Calculated properties

[r2SCAN with HSE06 band edges] gurimite (barium orthovanadate), Fe at the vanadium position (remark: further charges may be stable): FWHM at 300 K of the luminescence from hole capture by a centre of charge -1 = 0.68 eV
[r2SCAN with HSE06 band edges] ilmenite-type magnesium titanate, antisite Mg on the Ti sublattice: photoluminescence linewidth at 300 K for recombination of a conduction-band electron with the defect in charge state -1 = 0.71 eV